According to r²SCAN, ordered TiGe<sub>0.5</sub>Si<sub>1.5</sub> in #59 has an abs. cross section per particle volume (small sphere in water, 400–700 nm) of 9.1 μm²/μm³ and an abs. cross section per particle volume (small sphere in water, 700–1350 nm) of 3.8 μm²/μm³.
At the r²SCAN level, Ca<sub>2</sub>Au<sub>2</sub>In<sub>3</sub> in #12 shows an abs. cross section per particle volume (small sphere in water, 400–700 nm) of 19 μm²/μm³ and an abs. cross section per particle volume (small sphere in water, 700–1350 nm) of 4.4 μm²/μm³.
According to r²SCAN, Mg8RhGa2 in C2/m has an abs. cross section per particle volume (small sphere in water, 400–700 nm) of 11 μm²/μm³ and an abs. cross section per particle volume (small sphere in water, 700–1350 nm) of 3.8 μm²/μm³.
At the r²SCAN level, ZrTa<sub>5</sub>Nb<sub>6</sub> in #71 shows an abs. cross section per particle volume (small sphere in water, 400–700 nm) of 17 μm²/μm³ and an abs. cross section per particle volume (small sphere in water, 700–1350 nm) of 3.6 μm²/μm³.
At the r²SCAN level, Zr<sub>2</sub>Rh<sub>6</sub>B in #225 shows an abs. cross section per particle volume (small sphere in water, 400–700 nm) of 7.6 μm²/μm³ and an abs. cross section per particle volume (small sphere in water, 700–1350 nm) of 5.4 μm²/μm³.
According to r²SCAN, Sc<sub>3</sub>ZrGa<sub>12</sub> in #123 has an abs. cross section per particle volume (small sphere in water, 400–700 nm) of 10 μm²/μm³ and an abs. cross section per particle volume (small sphere in water, 700–1350 nm) of 4.4 μm²/μm³.
At the r²SCAN level, La2Ni4GeP3 in P-4m2 shows an abs. cross section per particle volume (small sphere in water, 400–700 nm) of 16 μm²/μm³ and an abs. cross section per particle volume (small sphere in water, 700–1350 nm) of 8.1 μm²/μm³.
At the r²SCAN level, YCu<sub>2</sub>Al<sub>2</sub> in #139 shows an abs. cross section per particle volume (small sphere in water, 400–700 nm) of 22 μm²/μm³ and an abs. cross section per particle volume (small sphere in water, 700–1350 nm) of 4.9 μm²/μm³.
At the r²SCAN level, Pd<sub>2</sub>ZnAl in #123 shows an abs. cross section per particle volume (small sphere in water, 400–700 nm) of 39 μm²/μm³ and an abs. cross section per particle volume (small sphere in water, 700–1350 nm) of 1.5 μm²/μm³.
According to r²SCAN, ordered TiGe<sub>0.5</sub>Si<sub>0.5</sub> in #38 has an abs. cross section per particle volume (small sphere in water, 400–700 nm) of 16 μm²/μm³ and an abs. cross section per particle volume (small sphere in water, 700–1350 nm) of 5.5 μm²/μm³.
At the r²SCAN level, Y4RhCu2Zn in R-3m shows an abs. cross section per particle volume (small sphere in water, 400–700 nm) of 23 μm²/μm³ and an abs. cross section per particle volume (small sphere in water, 700–1350 nm) of 8.3 μm²/μm³.
At the r²SCAN level, Hf<sub>2</sub>NiPdCu<sub>2</sub>In<sub>2</sub> in #115 shows an abs. cross section per particle volume (small sphere in water, 400–700 nm) of 15 μm²/μm³ and an abs. cross section per particle volume (small sphere in water, 700–1350 nm) of 5.2 μm²/μm³.
At the r²SCAN level, Nb<sub>2</sub>PdAl<sub>3</sub> in #194 shows an abs. cross section per particle volume (small sphere in water, 400–700 nm) of 14 μm²/μm³ and an abs. cross section per particle volume (small sphere in water, 700–1350 nm) of 4.6 μm²/μm³.
According to r²SCAN, CaLaMg<sub>2</sub>Ge<sub>2</sub> in #164 has an abs. cross section per particle volume (small sphere in water, 400–700 nm) of 13 μm²/μm³ and an abs. cross section per particle volume (small sphere in water, 700–1350 nm) of 5.5 μm²/μm³.
According to r²SCAN, Y<sub>6</sub>NiSe<sub>3</sub>S<sub>2</sub> in #12 has an abs. cross section per particle volume (small sphere in water, 400–700 nm) of 20 μm²/μm³ and an abs. cross section per particle volume (small sphere in water, 700–1350 nm) of 12 μm²/μm³.
At the r²SCAN level, Rh<sub>2</sub>FeGa in #123 shows an abs. cross section per particle volume (small sphere in water, 400–700 nm) of 9.8 μm²/μm³ and an abs. cross section per particle volume (small sphere in water, 700–1350 nm) of 3.2 μm²/μm³.
According to r²SCAN, RhPd<sub>2</sub>AuIn<sub>4</sub> in #166 has an abs. cross section per particle volume (small sphere in water, 400–700 nm) of 23 μm²/μm³ and an abs. cross section per particle volume (small sphere in water, 700–1350 nm) of 5.7 μm²/μm³.
According to r²SCAN, Ta<sub>2</sub>Ru<sub>5</sub>B<sub>2</sub>P in #127 has an abs. cross section per particle volume (small sphere in water, 400–700 nm) of 7.3 μm²/μm³ and an abs. cross section per particle volume (small sphere in water, 700–1350 nm) of 2.6 μm²/μm³.
At the r²SCAN level, Ta<sub>8</sub>Nb<sub>2</sub>Au in #12 shows an abs. cross section per particle volume (small sphere in water, 400–700 nm) of 15 μm²/μm³ and an abs. cross section per particle volume (small sphere in water, 700–1350 nm) of 3.7 μm²/μm³.
According to r²SCAN, MgPd<sub>5</sub>Al<sub>6</sub> in #65 has an abs. cross section per particle volume (small sphere in water, 400–700 nm) of 21 μm²/μm³ and an abs. cross section per particle volume (small sphere in water, 700–1350 nm) of 7.3 μm²/μm³.
According to r²SCAN, La<sub>3</sub>Zn<sub>2</sub>In<sub>3</sub> in #63 has an abs. cross section per particle volume (small sphere in water, 400–700 nm) of 17 μm²/μm³ and an abs. cross section per particle volume (small sphere in water, 700–1350 nm) of 4.7 μm²/μm³.
At the r²SCAN level, TiRhSi in #11 shows an abs. cross section per particle volume (small sphere in water, 400–700 nm) of 13 μm²/μm³ and an abs. cross section per particle volume (small sphere in water, 700–1350 nm) of 3.9 μm²/μm³.
According to r²SCAN, BaAu4Ge2 in C2/m has an abs. cross section per particle volume (small sphere in water, 400–700 nm) of 17 μm²/μm³ and an abs. cross section per particle volume (small sphere in water, 700–1350 nm) of 5.5 μm²/μm³.
According to r²SCAN, Ca3Ga2Sn2 in Immm has an abs. cross section per particle volume (small sphere in water, 400–700 nm) of 11 μm²/μm³ and an abs. cross section per particle volume (small sphere in water, 700–1350 nm) of 4.9 μm²/μm³.
At the r2SCAN+rVV10 level, HgIBr3 in C2/m shows an abs. cross section per particle volume (small sphere in water, 400–700 nm) of 5.8 μm²/μm³ and an abs. cross section per particle volume (small sphere in water, 700–1350 nm) of 13 μm²/μm³.
According to r²SCAN, Pd5AgTe in P4/mmm has an abs. cross section per particle volume (small sphere in water, 400–700 nm) of 18 μm²/μm³ and an abs. cross section per particle volume (small sphere in water, 700–1350 nm) of 4.8 μm²/μm³.
At the r²SCAN level, Ba<sub>2</sub>SrGe<sub>6</sub> in #71 shows an abs. cross section per particle volume (small sphere in water, 400–700 nm) of 9.2 μm²/μm³ and an abs. cross section per particle volume (small sphere in water, 700–1350 nm) of 7.8 μm²/μm³.
At the r²SCAN level, CaMg<sub>2</sub>Zn in #63 shows an abs. cross section per particle volume (small sphere in water, 400–700 nm) of 14 μm²/μm³ and an abs. cross section per particle volume (small sphere in water, 700–1350 nm) of 4.3 μm²/μm³.
According to r²SCAN, ZrPtZn<sub>5</sub> in #123 has an abs. cross section per particle volume (small sphere in water, 400–700 nm) of 17 μm²/μm³ and an abs. cross section per particle volume (small sphere in water, 700–1350 nm) of 8.1 μm²/μm³.
At the r²SCAN level, MgNi2Sb in Fm-3m shows an abs. cross section per particle volume (small sphere in water, 400–700 nm) of 16 μm²/μm³ and an abs. cross section per particle volume (small sphere in water, 700–1350 nm) of 9.1 μm²/μm³.
According to r²SCAN, V<sub>12</sub>Rh<sub>3</sub>Ga in #47 has an abs. cross section per particle volume (small sphere in water, 400–700 nm) of 11 μm²/μm³ and an abs. cross section per particle volume (small sphere in water, 700–1350 nm) of 2.7 μm²/μm³.
At the r²SCAN level, TlCd<sub>3</sub>O<sub>4</sub> in #31 shows an abs. cross section per particle volume (small sphere in water, 400–700 nm) of 9.9 μm²/μm³ and an abs. cross section per particle volume (small sphere in water, 700–1350 nm) of 10 μm²/μm³.